Computed values

Crystal	Symmetry	Method	Remark	Log moment slope with log volume	Hydrostatic bulk modulus [GPa]
SmCrGe₃ (samarium chromium germanide)	P6₃/mmc	r²SCAN	4f moments left out	1.48	83.9
Ba₂PdTeO₆	C2/m	r²SCAN	-	0.11	103
FeGaGe (iron gallium germanide)	Fddd	r²SCAN	-	2.29	86.8
MnCo₂GaN (manganese cobalt gallium nitride)	P4/mmm	r²SCAN	-	1.03	187
YSc2ZnC	P4/mmm	r²SCAN	-	-2.28	90.0
Sr₃Mn₂IrO₉ (strontium manganese iridium oxide)	P-3m1	r2SCAN+U	-	1.19	134
NbMo6Cr	Amm2	r²SCAN	-	6.22	241
MnCo₃P₄ (manganese cobalt phosphide)	Pm	r²SCAN	-	7.06	192
Ce-Pd-Hg compound CePdHg	P-62m	r²SCAN	-	0.75	81.6
TiMnCo2Ir2Al2	P-4m2	r²SCAN	-	0.89	206
Ni-Pd-Pt compound NiPd₃Pt₄	C2/m	r²SCAN	-	2.56	220